Calculated properties

At the r2SCAN+rVV10 level, LiSrSb (lithium strontium antimonide) [Pnma] (temperature: 300 K) shows a κ$_{L}$ along a of 3.3 W/(m·K), a lattice thermal conductivity along the b axis of 4.3 W/(m·K) and a κ$_{ph}$ ∥ c of 2.7 W/(m·K).
According to DFT-r2SCAN, Li$_{4}$TlF$_{7}$ (lithium thallium fluoride) [F$\bar{4}$3m] (temperature: 300 K) has a lattice heat conductivity of 4.8 W/(m·K), a lattice contribution to thermal conductivity in the isotopically pure limit of 4.9 W/(m·K), a lattice thermal conductivity at a grain size of 100 nm of 3.8 W/(m·K), a lattice thermal diffusivity of 1.9 mm²/s, an isochoric heat capacity Cv of 2.53 MJ/(m³ K) and a heat-capacity-weighted anharmonic linewidth (% of frequency) of 2.6.